First-principles data

We ran PET-OMat-S+D3(BJ) (machine-learned potential) on ScHO2 (Cmc21) and found that its unit-cell volume (Z = 4) is 168.1 Å³ and its volume per atom is 10.51 Å³.

When C12H12N2Te2 (P-1) is calculated with r2SCAN+D3(BJ)-ATM, the conventional cell volume (Z = 1) is 319.5 Å³.